Simulation summary

CrMnNi14 (P4/mmm); r2SCAN + SOC; spin magnetization 1.08 T
Mn3Ni7Ge2 (I4/mmm); r2SCAN + SOC; spin magnetization 1.27 T
L21 Co2VSn; r2SCAN + SOC; spin magnetization 0.66 T; vs lab value: saturation moment per atom = 0.302 μB (L2_1 Heusler)
ZrTi2Se4 (C2/m); r2SCAN + SOC; spin magnetization 0.14 T
FePt (I41/amd); r2SCAN + SOC; spin magnetization 1.51 T; vs lab value: FePt (P4/mmm): saturation magnetisation = 1.43 T (298 K)
CrMnCo2 (P4/mmm); r2SCAN + SOC; spin magnetization 0.67 T
Ni9Pt2Sb (P4/mmm); r2SCAN + SOC; spin magnetization 0.47 T
Mn3CoB4 (Pm); r2SCAN + SOC; spin magnetization 1.20 T
ScCoCuSi2 (I-4m2); r2SCAN + SOC; spin magnetization 0.23 T
La2Fe2Ni15 (R-3m); r2SCAN + SOC; spin magnetization 0.63 T
ZrCrAl5 (P4/mmm); r2SCAN + SOC; spin magnetization 0.25 T
TaCoNiRh (Pmmm); r2SCAN + SOC; spin magnetization 0.19 T
K2NaGdCl6 (Fm-3m); r2SCAN + SOC; spin magnetization 0.28 T
Ni9Al2Te (P4/mmm); r2SCAN + SOC; spin magnetization 0.16 T
Ti4V9 (R-3m); r2SCAN + SOC; spin magnetization 0.17 T
RhPt3Cu2 (P4/mmm); r2SCAN + SOC; spin magnetization 0.23 T